Simulation summary

With GGA-PBE, we obtain for 4H-zinc monosulfide (space group P63mc) a conventional cell volume of 162.3 Å³ and a number of formula units Z of 4.

With GGA-PBE, we obtain for gallium monophosphide a unit cell volume of 168.4 Å³ and a number of formula units Z of 4.

Calculations on rutile-type iridium(IV) oxide with SevenNet-0 (machine-learned potential) yield a unit cell volume of 65.98 Å³, a number of atoms in the cell of 6 and a volume per atom of 11.00 Å³.

With MACE-MPA-0 (machine-learned potential), we obtain for Zr2NiAl8 (space group P4/mmm) a unit cell volume (11 atoms) of 180.2 Å³.

With LDA, we obtain for Be10HfZr (space group P6/mmm) a conventional cell volume of 117.5 Å³ and a number of formula units Z of 1.

Calculations on WMoB (space group Fmmm) with r²SCAN yield a unit-cell volume (Z = 8) of 293.0 Å³.

Calculations on nickel sulphide (space group P63/mmc) with GGA-PBEsol yield a conventional cell volume (Z = 6) of 177.7 Å³.

Calculations on MgHf4InC2 (space group P-6m2) with r²SCAN yield a unit-cell volume of 143.4 Å³ and a number of formula units Z of 1.